## GdAg2Si2 [I4/mmm], (112) slab, outermost layer Si, subsurface GdAg2
r2SCAN results
surface energy: 1.17 J/m2